{"formula": "orthorhombic ZrTi2VC4", "sg": "Pmmm, #47", "xc": "PET-MAD-S 1.6 (machine-learned potential)", "conventional cell volume (Z = 1) [Å³]": 85.11}
{"formula": "spinel CdIn2O4", "sg": "Fd-3m", "xc": "revPBE", "conventional cell volume [Å³]": 826.0, "number of formula units Z": 8}
{"formula": "Li3PrBi2", "sg": "P-3m1", "xc": "r²SCAN", "conventional cell volume [Å³]": 143.8, "number of formula units Z": 1}
{"formula": "orthorhombic K2PdBi2", "sg": "Cmcm, #63", "xc": "PBE", "conventional cell volume [Å³]": 712.4, "number of atoms in the cell": 20, "volume per atom [Å³]": 35.62}
{"formula": "tetragonal Ba5SrLa2In8", "sg": "I4/mmm, #139", "xc": "HSE06", "conventional cell volume [Å³]": 1157, "number of formula units Z": 2}
{"formula": "La2CeYTi2O10", "sg": "Pm", "xc": "r²SCAN", "conventional cell volume (16 atoms) [Å³]": 236.6}
{"formula": "tolbachite (CuCl2)", "sg": "C2/m", "xc": "rVV10", "conventional cell volume [Å³]": 130.9, "number of atoms in the cell": 6}
{"formula": "cubic Hf4SiGe3", "sg": "Pm-3m, #221", "xc": "r²SCAN", "conventional cell volume (8 atoms) [Å³]": 156.6, "volume per atom [Å³]": 19.58}
{"formula": "monoclinic Sn2SiGe3", "sg": "Cm, #8", "xc": "PET-MAD-S 1.6 (machine-learned potential)", "conventional cell volume [Å³]": 631.0, "number of formula units Z": 4, "volume per atom [Å³]": 26.29}
{"formula": "monoclinic Zn2GaAl", "sg": "C2/m, #12", "xc": "r²SCAN", "conventional cell volume [Å³]": 123.8, "number of formula units Z": 2}
{"formula": "rhombohedral B5Al3N4As4", "sg": "R3m, #160", "xc": "PBEsol", "conventional cell volume (hexagonal axes) [Å³]": 559.2, "number of atoms in the cell": 48, "volume per atom [Å³]": 11.65}
{"formula": "rhombohedral VRuF6", "sg": "R-3, #148", "xc": "PBEsol", "conventional cell volume (hexagonal axes) [Å³]": 295.5, "number of atoms in the cell": 24}
{"formula": "monoclinic Mg2PbZnTe4", "sg": "Pm, #6", "xc": "PBEsol", "conventional cell volume (8 atoms) [Å³]": 262.6, "volume per atom [Å³]": 32.82}
{"formula": "tetragonal FeCo2Pt5Ni2", "sg": "P4/mmm, #123", "xc": "PBEsol", "conventional cell volume [Å³]": 130.1, "number of atoms in the cell": 10, "volume per atom [Å³]": 13.01}
{"formula": "tetragonal NaCd2GaO4", "sg": "I-42m, #121", "xc": "PBEsol", "conventional cell volume [Å³]": 231.9, "number of formula units Z": 2, "volume per atom [Å³]": 14.49}
{"formula": "CuAlTe2", "sg": "Pca21", "xc": "r²SCAN+rVV10", "conventional cell volume [Å³]": 446.6, "number of atoms in the cell": 16, "volume per atom [Å³]": 27.91}
{"formula": "Bi2Se3", "sg": "Fddd", "xc": "r²SCAN+rVV10", "conventional cell volume [Å³]": 2458, "number of formula units Z": 16}
{"formula": "tetragonal MnCd2", "sg": "P4/mmm, #123", "xc": "TM", "remark": "not the ground state", "conventional cell volume (3 atoms) [Å³]": 63.95}
{"formula": "tetragonal Tm5AuN3", "sg": "P4/mmm, #123", "xc": "r²SCAN", "conventional cell volume [Å³]": 153.2, "number of atoms in the cell": 9}
{"formula": "monoclinic SrCaPt", "sg": "P21/c, #14", "xc": "r²SCAN", "conventional cell volume [Å³]": 363.1, "number of formula units Z": 4, "volume per atom [Å³]": 30.26}
{"formula": "tetragonal Co3Au3Sb2", "sg": "P4mm, #99", "xc": "PBEsol", "conventional cell volume (8 atoms) [Å³]": 125.6, "volume per atom [Å³]": 15.70}
{"formula": "orthorhombic CsMgNpTe3", "sg": "Cmcm, #63", "xc": "r²SCAN+rVV10", "conventional cell volume (Z = 4) [Å³]": 925.7}
{"formula": "TaNb2TeIBr3Cl3", "sg": "Cm", "xc": "r²SCAN+rVV10", "conventional cell volume [Å³]": 593.1, "number of formula units Z": 2}
{"formula": "triclinic Pd2Au2Zn5", "sg": "P-1, #2", "xc": "r²SCAN", "conventional cell volume [Å³]": 133.9, "number of atoms in the cell": 9}
{"formula": "monoclinic MgGaSiAs3", "sg": "Cc, #9", "xc": "r²SCAN+rVV10", "conventional cell volume [Å³]": 554.2, "number of atoms in the cell": 24, "volume per atom [Å³]": 23.09}
{"formula": "monoclinic InGaSe3", "sg": "C2/m, #12", "xc": "PBEsol", "conventional cell volume [Å³]": 488.4, "number of formula units Z": 4}
{"formula": "orthorhombic Mg2CdZnTe4", "sg": "Pmm2, #25", "xc": "PET-MAD-S 1.6 (machine-learned potential)", "conventional cell volume [Å³]": 261.2, "number of formula units Z": 1}
{"formula": "tetragonal SnS3", "sg": "P4/nmm, #129", "xc": "PET-OMat-S (machine-learned potential)", "remark": "doubtful: it relaxed to a cell whose proportions differ from the given one's by over 8%", "conventional cell volume [Å³]": 197.5, "number of atoms in the cell": 8, "volume per atom [Å³]": 24.69}
{"formula": "La2WO6", "sg": "P-62c", "xc": "r²SCAN+U", "conventional cell volume [Å³]": 798.7, "number of atoms in the cell": 54}
{"formula": "tetragonal MgS", "sg": "P42/mnm, #136", "xc": "SCAN", "conventional cell volume (8 atoms) [Å³]": 187.2}
{"formula": "VRuO4", "sg": "Cmmm", "xc": "PBEsol", "conventional cell volume (Z = 2) [Å³]": 118.4}
{"formula": "orthorhombic Ba3ZnIn", "sg": "Cmcm, #63", "xc": "r²SCAN+rVV10", "conventional cell volume [Å³]": 823.2, "number of formula units Z": 4}